Calculated properties

r2SCAN+rVV10 gives Pnma Ni3B(001) on Pmn21 Cu2CdSiSe4(110) (remark: this method failed a lab check: work of separation) a W_sep of 1.79 J m⁻².

r2SCAN+rVV10 predicts that zinc-blende ZnTe (100) deposited on rhombohedral BaSiF6 (11-20) has a W_sep of 0.296 J m⁻², a shortest interatomic distance across the interface of 2.30 angstrom and an interface dipole (ID) of 0.690 eV.

r2SCAN+rVV10 predicts that rhombohedral InF3 (01-12) deposited on rhombohedral MoS2 (0001) has a W_sep of 0.292 J m⁻², a shortest interatomic distance across the interface of 2.86 angstrom and an interface dipole (ID) of 0.213 eV.

r2SCAN+rVV10 predicts that hexagonal MoSe2 (0001) deposited on trigonal CaMg2Sb2 (10-11) has a W_sep of 0.352 J m⁻², a shortest interatomic distance across the interface of 2.81 angstrom and an interface dipole (ID) of 0.281 eV.

r2SCAN+rVV10 predicts that tetragonal SrS2 (001) deposited on half-Heusler TmNiSb (100) has a W_sep of 2.56 J m⁻², a shortest interatomic distance across the interface of 2.29 angstrom and an interface dipole (ID) of 2.52 eV.

r2SCAN+rVV10 predicts that fcc Au (111) deposited on monoclinic B4C (010) (remark: this method failed a lab check: work of separation) has a W_sep of 3.04 J m⁻².

r2SCAN+rVV10 predicts that trigonal SnSe2 (0001) deposited on monoclinic BiO2 (111) has a W_sep of 0.481 J m⁻², a shortest interatomic distance across the interface of 1.75 angstrom and an interface dipole (ID) of -0.995 eV.

r2SCAN+rVV10 gives Fm-3m PbSe(110) on P-43m Cu3TaS4(110) a W_sep of 0.756 J m⁻², a shortest interatomic distance across the interface of 2.36 angstrom and an interface dipole (ID) of -0.339 eV.